Simulation summary

Q: What does r²SCAN give for BiNi2Si2Ti [Pmn21]?
A: The net magnetic moment μ is 0.0 μ_B/atom.

Task: estimate the revPBE result for europium [Im-3m] (remark: in its own antiferromagnetic order).
Answer: net magnetic moment μ 0.0 μ_B/atom

Task: estimate the HSE result for Hf3O12RuSr4 [P4/mmm].
Answer: net magnetic moment μ 0.1 μ_B/atom

Task: estimate the HSEsol result for HgO4Te [P2/c].
Answer: net magnetic moment μ 0.0 μ_B/atom